monoclinic Ge3PbSSe3 (No. 8) by MACE-MPA-0 (machine-learned potential) → cell volume V 396.8 Å³, number of formula units Z 2, volume per atom 24.80 Å³
Sc2HfIn (P4/mmm) by MACE-MPA-0 (machine-learned potential) → unit cell volume (Z = 1) 91.37 Å³, volume per atom 22.84 Å³
triclinic AsS2Tl (No. 2) by r²SCAN → volume of the conventional unit cell (8 atoms) 221.1 Å³, volume per atom 27.64 Å³
Li4Sr4Bi3Sb (I4mm) by HSE → volume of the unit cell (Z = 2) 692.7 Å³, volume per atom 28.86 Å³